Simulation summary

According to PBEsol, ScPt6Cu in P4/mmm has a density of electronic states g(E) within roughly 0.2 eV on either side of the Fermi level of 0.909 states/eV per atom, an isotropic shear modulus μ (Hill approximation) of 96.87 GPa, a Hill Young's modulus E_H of 256.2 GPa, an elastic stiffness coefficient c11 of 332.2 GPa, an elastic stiffness coefficient c12 of 195.3 GPa and an elastic stiffness coefficient c13 of 193.9 GPa.
According to r2SCAN, DyNa2S4Tm in P2/m, No. 10 has an electron effective mass of 0.57 m₀.
According to HSE06, O6RuSr3 in P1, No. 1 has a calculated band gap of 0.53 eV.
At the r2SCAN level, Ti5Sb3 in Pnma shows a Ti 3d partial density of states at the Fermi level per eV per Ti atom of 1.00, a Sb 5s partial density of states at the Fermi level per eV per Sb atom of 0.008 and a Sb 5p partial density of states at the Fermi level per eV per Sb atom of 0.10.